DFT results

- Br4MnNaRb [P2_1/m]: r2SCAN+U+rVV10 net magnetic moment 0.00 μB/atom
- CuGaSeTe [I2_12_12_1]: r2SCAN+rVV10 bulk modulus 64 GPa